DFT results

Compound  Space group  Method  Remark  Result
Al3InSe4  Pm-3m  AM05  -  unit-cell volume 168.5 Å³; number of atoms in the cell 8
Co2Fe4NiPd  P4mm  PBEsol  -  unit cell volume 92.14 Å³; number of atoms in the cell 8
Mg4Te5O3  R3  PET-OMAD-S (machine-learned potential)  -  cell volume (hexagonal axes) 705.7 Å³; number of formula units Z 3; volume per atom 19.60 Å³
Ca2Mn3O8  C2/m  r2SCAN+U  -  conventional cell volume (Z = 2) 299.8 Å³; volume per atom 11.53 Å³
α-Sn  Fd-3m  PET-OMAD-S (machine-learned potential)  -  unit cell volume (8 atoms) 278.3 Å³
AlHfTi6  P-6m2  HSE06  -  unit cell volume (Z = 1) 141.3 Å³
Au6CoIn2  C2/m  SevenNet-l3i5 (machine-learned potential)  doubtful: it relaxed to a cell whose proportions differ from the given one's by over 8%  unit-cell volume (18 atoms) 326.7 Å³
Fe6HgO8  Fm-3m  PBE+U  -  volume of the conventional unit cell 889.2 Å³; number of atoms in the cell 60
MgGaSn2  P4/mmm  r2SCAN  -  unit-cell volume (4 atoms) 93.32 Å³
Ir4Ni2Pd3  Immm  PBEsol  -  unit cell volume 242.3 Å³; number of atoms in the cell 18; volume per atom 13.46 Å³
CsCl-type AgSc  -  PBEsol  -  volume of the unit cell (Z = 1) 38.73 Å³
AlBiIn4P4  Cm  PBEsol+D3  -  conventional cell volume (Z = 2) 526.4 Å³
rocksalt FNa  -  r2SCAN+D4  -  conventional cell volume 95.08 Å³; number of formula units Z 4
AlZn3  P-6m2  WC  -  cell volume (Z = 1) 58.09 Å³
ErFe6Ga6  Immm  r2SCAN  -  unit cell volume 366.6 Å³; number of formula units Z 2; volume per atom 14.10 Å³
C3NV2Zr2  R-3m  r2SCAN+SOC  -  cell volume (hexagonal axes) 257.7 Å³; number of formula units Z 3